Calculated properties

* tetragonal HfZr2TiO (P4/mmm, no. 123): r2SCAN meta-GGA absorption of a small sphere in water (400 to 700 nm) 14 μm²/μm³, absorption of a small sphere in water (700 to 1350 nm) 4.3 μm²/μm³
* triclinic C24H24MnN2O8 (P-1, no. 2): r2SCAN+rVV10 effective density of valence states at 300 K 6.2e+20 per cm³, distance to the next valence band of its spin 0.23 eV, distance to the valence top of the other spin 1.77 eV